{"compound": "ordered Ga0.875Al0.125Sb", "space_group": "F-43m", "method": "r2SCAN+rVV10 and r2SCAN", "mean electronic permittivity": 14.43}
{"compound": "rhombohedral alite (tricalcium silicate)", "method": "DFT (r2SCAN)", "mean electronic permittivity": 3.03}
{"compound": "LaYO3", "space_group": "Imma", "method": "DFT (r2SCAN)", "mean electronic permittivity": 4.25}
{"compound": "BaCaSn", "space_group": "Pnma", "method": "DFT (r2SCAN)", "mean electronic permittivity": 14.15}
{"compound": "Ag2HgGeS4", "space_group": "I-42m", "method": "DFT (r2SCAN)", "mean electronic permittivity": 7.87}